Calculated properties

| Crystal | Space group | System | Method | Result |
|---|---|---|---|---|
| C26H18Br4CuN4O2 | P-1 | - | r2SCAN+rVV10 shifted to the HSE06 gap | refractive index at long wavelengths 1.94; electronic permittivity 3.76; refractive index at 589 nm 2.04; birefringence at long wavelengths 0.599; birefringence at 589 nm 0.720; onset of direct absorption at 1 per μm 1.84 eV |
| CsMoF5 | C2/c | - | r2SCAN+U | electron density of states mass 14 m_e; effective density of conduction states at 300 K 1.3e+21 per cm³; distance to the next conduction band of its spin 1.06 eV; hole density of states mass 30 m_e; effective density of valence states at 300 K 4.2e+21 per cm³; distance to the next valence band of its spin 0.00 eV |
| MgH4S2I2 | Cmm2 | - | r2SCAN+rVV10 | mean phonon frequency (Mg) 207 cm-1; mean phonon frequency (H) 1203 cm-1; mean phonon frequency (S) 185 cm-1; mean phonon frequency (I) 69 cm-1 |
| Ba2Au4ZnGe3 | P-4m2 | neutral Zn-on-Au antisite (site 2 of 3), 30-atom cell, from the pure elements | PBEsol | defect formation energy 0.2 eV |
| V5Ge3N | P63/mcm | start: r²SCAN | G0W0@r2SCAN | lifetime of electrons at 2 eV by G0W0 3.2 fs; inelastic mean free path of electrons at 2 eV by G0W0 0.3 nm; lifetime of holes at 2 eV by G0W0 4.5 fs; inelastic mean free path of holes at 2 eV by G0W0 0.7 nm; inelastic mean free path of electrons at 5 eV by G0W0 0.3 nm |
| Sb11S18 | P1 | - | r2SCAN+rVV10 | elastic constant (C45) 1.4 GPa; elastic constant (C46) 1.0 GPa; elastic constant (C56) -1.6 GPa |
| ZrMoNbN3 | P3m1 | - | MACE-MPA-0 (machine-learned potential) | shear modulus (Hill average) 65.76 GPa; Young's modulus (Hill average) 180.9 GPa; elastic constant C11 341.0 GPa; elastic constant C12 212.2 GPa; elastic constant C13 197.2 GPa; elastic constant C33 298.2 GPa |
| Zn2Ga4Al5 | P-1 | - | r2SCAN | interband ε2 (3 eV) 7.7; interband ε2 (5 eV) 1.5 |
| Sr2Ca3Si7 | P-62m | - | r2SCAN | unscreened plasma energy of free electrons 2.49 eV; least unscreened plasma energy over polarisations 1.14 eV; lowest plasmon 13.36 eV; sunlight absorbed by an opaque piece 58 %; daylight through a 10 nm film 37 %; width of hyperbolic range 0.21 eV |
| KNaCdTe2 | I-4m2 | - | PBEsol | volume 33 Å³/atom |
| Ti3VRu4Os4Ge4 | P-43m | - | PBEsol | energy of formation -0.5 eV/atom |
| Ni4AuIn | F-43m | - | r2SCAN | wavelength (dip in reflectance) 400 nm; reflectance (dip in reflectance) 40 % |